formula  space group  theory  formation energy per atom [eV per atom]
Hf4AlSi4  C2/m  r²SCAN  -0.8
BiInSnO6  P4_2nm  r²SCAN  -1.5
Ni2Pt3Cu  P4/mmm  r²SCAN  -0.1
K4MnCl6 (potassium hexachloromanganate(II))  R-3c  r²SCAN  -2.1
ScHf2NbCo8  R3m  r²SCAN  -0.2
GeMo2O8  P2/c  HSE06  -1.7
YCuGa2Al4  P4/mmm  PBEsol  -0.3
ZnLaRu2Ge2  P4mm  PBEsol  -0.4
Fr2KCdF6  Fm-3m  r²SCAN  -2.5
ScIn2Se4  Imma  SevenNet-l3i5 (machine-learned potential)  -0.9
K4Ge(P2S6)2  C2/c  revTPSS  -0.7
2H-CuScO2  P63/mmc  r²SCAN  -2.6